r2SCAN+rVV10 run on orthorhombic K2CuTaSe4 [Fddd], T = 300 K finished: κ_L = 0.64 W/(m K), lattice thermal conductivity κ_pure of isotopically pure material = 0.64 W/(m K), κ_L at 100 nm grain size = 0.55 W/(m K), lattice heat diffusivity = 0.46 mm²/s, volumetric specific heat at constant volume = 1.39 MJ/(m³ K), heat-capacity-weighted phonon–phonon linewidth in per cent of frequency = 5.9
r2SCAN+rVV10 run on orthorhombic BaYAuTe3 [Pnma] finished: n-type DOS effective mass = 1.0 m_0, N_C (300 K) = 2.7e+19 cm^-3, energy separation between the two lowest conduction bands = 0.00 eV, m_h = 0.38 m_0, valence band DOS mass = 0.46 m_0, VB effective density of states at 300 K = 7.9e+18 cm^-3
r2SCAN+rVV10 run on V(110)/SiS2(110) stack finished: shortest interatomic distance across the interface = 2.22 angstrom, interface dipole potential = 0.133 eV
HSE06 hybrid DFT run on monoclinic antimony oxychloride [P21/c], (010) slab, terminated by Sb over O, from the bulk band edges finished: surface ionization potential (IP) = 6.90 eV
r2SCAN+rVV10 run on hexagonal Dy6FeTe2 [P-62m] finished: bulk modulus B = 62 GPa
r2SCAN meta-GGA run on MgRu6P4 [P-6m2] finished: resistivity ρ_a at T = 300 K = 55 micro-ohm cm, resistivity parallel to c at 300 K = 32 micro-ohm cm
r2SCAN meta-GGA run on monoclinic Ba2HIO6 [Cm] finished: n-type DOS effective mass = 0.62 m_0, N_C (300 K) = 1.2e+19 cm^-3, energy separation between the two lowest conduction bands = 2.35 eV, m_h = 4.9 m_0, valence band DOS mass = 5.2 m_0, VB effective density of states at 300 K = 3e+20 cm^-3
r2SCAN meta-GGA run on tetragonal NbMn2Pd9 [P4/mmm] (remark: the magnetic order is undecided) finished: max. atomic moment = 4.21 μ_B, magnetization = 0.00 T, magnitude of the spin polarization at the Fermi level = 0.00 %, energy of the lowest non-ferromagnetic order relative to the ferromagnetic state = -2 meV per magnetic atom
r2SCAN meta-GGA run on tetragonal Y5RuCu4 [P4/mmm] finished: superconducting pairing gap = 0.036 meV, London magnetic penetration depth = 54 nm, coherence length = 2000 nm, electronic specific heat coefficient γ including electron-phonon enhancement = 20 mJ/(K² mol of formula units), sum of the spin-up and spin-down DOS at the Fermi energy = 0.61 per eV per atom, plasma energy ħω_p = 4.3 eV
r2SCAN meta-GGA run on orthorhombic Sc2SbO [Pmmn] finished: average volume per atom = 18.0 Å^3/atom
r2SCAN meta-GGA run on tetragonal La4ScAg5 [P4/mmm] finished: electric field gradient (EFG) V_zz at scandium nuclei = 1.91 ×10²¹ V/m², asymmetry parameter η of the Sc EFG tensor = 0.00, Sc quadrupolar coupling constant C_Q (absolute value) = 10.2 MHz, highest pure quadrupole resonance frequency of scandium = 2.18 MHz
r2SCAN with HSE06 band edges run on LaBiO4 [C2/c], interstitial O, in equilibrium with the phases into which the crystal would decompose (remark: further charges may be stable) finished: charge-state 0 formation energy (E_F at the VB maximum) = 1.22 eV, charge-state -1 formation energy (E_F at the VB maximum) = 3.54 eV, charge-state -2 formation energy (E_F at the VB maximum) = 6.04 eV
r2SCAN+rVV10 run on YSe(100)/rhombohedral BaTiO3(11-20) stack finished: shortest interatomic distance across the interface = 2.10 angstrom, interface dipole potential = -1.00 eV
HSE06 hybrid DFT run on β-silicon carbide, Be_Si defect (remark: another spin is within 0.1 eV) finished: spin magnetic moment in the 0 charge state = 2 μ_B
r2SCAN meta-GGA run on hexagonal molybdenum trioxide [P63/m], T = 300 K finished: v_median of heat carriers along the axis of smallest κ = 1.8 km/s, median phonon scattering time for heat-carrying modes in the direction of poorest heat conduction = 27 ps
r2SCAN meta-GGA run on orthorhombic Na2CuAlAs2 [Ibam] finished: electric field gradient (EFG) V_zz at arsenic nuclei = -2.66 ×10²¹ V/m², asymmetry parameter η of the As EFG tensor = 0.34, As quadrupolar coupling constant C_Q (absolute value) = 20.0 MHz, highest pure quadrupole resonance frequency of arsenic = 10.2 MHz
rVV10 run on In2TeSe [Cm] (remark: doubtful: it relaxed to a cell whose proportions differ from the given one's by over 8%) finished: average volume per atom = 31.0 Å^3/atom
r2SCAN meta-GGA run on trigonal ordered Ge0.75Si0.25O2 [P3221], T = 300 K finished: median v_g of heat-carrying phonons along the κ_max direction = 2.4 km/s, κ-weighted median phonon lifetime for transport along the most conductive direction = 16 ps
r2SCAN meta-GGA run on PtAs2 [Pa-3] finished: mean Bader effective charge Q_B of Pt = -0.34 e, mean Bader effective charge Q_B of As = 0.17 e
r2SCAN meta-GGA run on monoclinic Sr2Ir2Al3 [C2/m] finished: single-crystal elastic constant C44 = 75.8 GPa, single-crystal elastic constant C55 = 37.9 GPa, single-crystal elastic constant C66 = 32.0 GPa, single-crystal elastic constant C15 = -10.0 GPa, single-crystal elastic constant C25 = 12.8 GPa, single-crystal elastic constant C35 = 26.5 GPa
HSE06 hybrid DFT run on orthorhombic Ca2PdO4 [Cmmm] finished: theoretical VBM–CBM gap = 2.90 eV
r2SCAN meta-GGA run on Sc2AuAl3 [R-3m] finished: total spin moment M_spin with spin–orbit coupling (SOC) = 0.12 μB per formula unit
r2SCAN meta-GGA run on tetragonal CaZr4Zn5 [P4/mmm] finished: rigidity modulus = 46.1 GPa, E-modulus = 118 GPa, Poisson's ratio = 0.28, ρ_calc = 6.30 g/cm^3, bulk modulus under hydrostatic loading = 90.7 GPa, A^U = 0.89
r2SCAN+rVV10 run on Ba6Bi2NF [Fm-3m] finished: average volume of barium atoms by Bader partitioning = 29.9 Å³, average volume of bismuth atoms by Bader partitioning = 57.7 Å³, average volume of nitrogen atoms by Bader partitioning = 17.5 Å³, average volume of fluorine atoms by Bader partitioning = 14.2 Å³
r2SCAN+U run on HgMo(SO4)2 [R-3] finished: average volume per atom = 13.6 Å^3/atom
r2SCAN meta-GGA run on CoSn-type NiIn, (10-10) slab, terminated by NiIn over In finished: electron work function = 4.39 eV
PET-OMat-S (machine-learned potential) run on trigonal SnGeSi4 [P3m1] finished: Voigt–Reuss–Hill shear modulus = 45.30 GPa, Young's modulus (Voigt–Reuss–Hill average) = 111.4 GPa, C11 = 132.5 GPa, C12 = 36.94 GPa, C13 = 32.09 GPa, C33 = 150.2 GPa
r2SCAN meta-GGA run on hexagonal Gd2CBr [P63/mmc] finished: Im ε_inter at ħω = 0.5 eV = 12, Im ε_inter at ħω = 0.75 eV = 12, Im ε_inter at ħω = 1 eV = 14, Im ε_inter at ħω = 1.25 eV = 11, Im ε_inter at ħω = 1.5 eV = 5.5, Im ε_inter at ħω = 2 eV = 4.2
r2SCAN+rVV10 run on monoclinic aluminum telluride [Cc] finished: single-crystal elastic constant C44 = 18.0 GPa, single-crystal elastic constant C55 = 16.0 GPa, single-crystal elastic constant C66 = 17.5 GPa, single-crystal elastic constant C15 = -0.4 GPa, single-crystal elastic constant C25 = -0.6 GPa, single-crystal elastic constant C35 = -2.0 GPa
r2SCAN meta-GGA run on orthorhombic ruthenium [Fmm2] finished: ε′(633 nm) = -18, optical dielectric constant (imaginary part, 633 nm) = 66
HSE06 hybrid DFT run on orthorhombic LiNdGeO4 [Pbcn] finished: ion-clamped dielectric constant = 3.54, optical refractive index = 1.88, birefringence Δn = 0.012, reflectance in the transparent region below the gap = 0.094, clamped-ion polarisability = 9.02 Å³ per formula unit
MACE-MPA-0 (machine-learned potential) run on monoclinic lutetium hafnate [C2/m] (remark: without LO-TO splitting) finished: ω_max(Γ) = 831 cm-1